DFT results

When the (2 1 0) surface plane of tetragonal Ni4ErAs2 in P42/mnm, no. 136 (without spin polarization) is calculated with r2SCAN, the surface energy γ is 1.58 J/m².